Simulation summary

LiCa4Ga3N6 in Im-3m by SCAN → unit-cell volume (28 atoms) 446.8 Å³
monoclinic Ga₆Co₃Ru₂Fe in C2/m, monoclinic by SOGGA11 → unit-cell volume 313.5 Å³, number of atoms in the cell 24
CsNbO3 in R-3 by r2SCAN+rVV10 → unit-cell volume (hexagonal axes, 30 atoms) 523.2 Å³, volume per atom 17.44 Å³
Pd4Cd3Ag2 in Immm by PBEsol → unit-cell volume 294.7 Å³, number of atoms in the cell 18
rhombohedral Zn₃Ca₂O₅ in R3m, rhombohedral by r2SCAN → unit-cell volume (hexagonal axes) 417.6 Å³, number of formula units Z 3
rhombohedral AlGa₂ScO₆ in R3, rhombohedral by LDA → unit-cell volume (hexagonal axes, 30 atoms) 288.7 Å³
tetragonal ordered Sr₀.₅Ca₀.₅RuGe in P4mm, tetragonal by LAK → unit-cell volume 136.7 Å³, number of atoms in the cell 6
NiCoB2 in Pmn21 by MACE-MPA-0 (machine-learned potential) → unit-cell volume 62.94 Å³, number of formula units Z 2